DFT results

[r2SCAN with HSE06 band edges] Li4SeO5 (space group C2/c), N on O's site, site 4e at 0 0.37 0.25: emission width at 300 K (hole capture at charge -1) = 0.73 eV
[r2SCAN with HSE06 band edges] sillimanite (Al2SiO5) (space group Pnma), N on O's site, site 8d at 0.22 0.01 0.87 (remark: further charges may be stable): emission width at 300 K (electron capture at charge 0) = 0.85 eV
[DD-RSH-CAM] β-gallium oxide (space group C2/m, #12), cobalt interstitial (remark: further charges may be stable): emission width at 300 K (electron capture at charge +3) = 0.77 eV
[r2SCAN with HSE06 band edges] monoclinic InGa₇N₈ (space group Cm, #8), substitutional vanadium on the gallium site, 4b site (0.25, 0.25, 0.5) (remark: further charges may be stable): emission width at 300 K (electron capture at charge +2) = 0.51 eV
[r2SCAN with HSE06 band edges] CaAlSiO4F (space group C2/c), Ca vacancy: emission width at 300 K (electron capture at charge -1) = 0.83 eV
[r2SCAN+rVV10 with HSE06 band edges] kermesite (antimony oxysulfide), substitutional nitrogen on the oxygen site, Wyckoff 2i, at 0.07 0.91 0.07 in direct coordinates: emission width at 300 K (electron capture at charge 0) = 0.32 eV
[HSE06] ZnInGaO4 (space group R3m), Pb on Zn's site (remark: further charges may be stable): emission width at 300 K (hole capture at charge +1) = 0.65 eV
[HSE06] magnesium oxide, iron interstitial (remark: further charges may be stable): emission width at 300 K (hole capture at charge +1) = 0.79 eV
[r2SCAN with HSE06 band edges] trigonal ScTiSbO₆ (space group P3̄1c, #163), antimony antisite on the titanium site (remark: further charges may be stable): emission width at 300 K (hole capture at charge 0) = 0.63 eV
[DD-RSH-CAM] sinoite (disilicon dinitride oxide), substitutional scandium on the silicon site (remark: further charges may be stable): emission width at 300 K (electron capture at charge 0) = 0.83 eV
[r2SCAN with HSE06 band edges] monoclinic YCo₃O₆ (space group C2/m, #12), interstitial oxygen (remark: further charges may be stable): emission width at 300 K (hole capture at charge -1) = 0.38 eV
[r2SCAN with HSE06 band edges] tetragonal zinc gallium selenide (space group P4̄2m, #111), zinc antisite on the gallium site (remark: further charges may be stable): emission width at 300 K (electron capture at charge 0) = 0.34 eV
[HSE06] orthorhombic BaLu₂O₄ (space group Pnma, #62), oxygen-site vacancy, crystallographic site 4c, frac. coords. [0.07, 0.25, 0.57] (remark: further charges may be stable): emission width at 300 K (hole capture at charge +1) = 0.56 eV
[r2SCAN with HSE06 band edges] K2NiF4-type strontium orthostannate (space group I4/mmm, #139), substitutional lithium on the strontium site: emission width at 300 K (electron capture at charge 0) = 0.67 eV
[r2SCAN with HSE06 band edges] tetragonal yttrium thiophosphate (space group I4₁/acd, #142), substitutional calcium on the yttrium site, Wyckoff site 8a, x = 0, y = 0.25, z = 0.38: emission width at 300 K (electron capture at charge 0) = 0.50 eV
[r2SCAN with HSE06 band edges] orthorhombic Ti₃Sn₇O₂₀ (space group Cmmm, #65), substitutional antimony on the tin site, 4l Wyckoff site, x = 0, y = 0.5, z = 0.1: emission width at 300 K (hole capture at charge 0) = 0.56 eV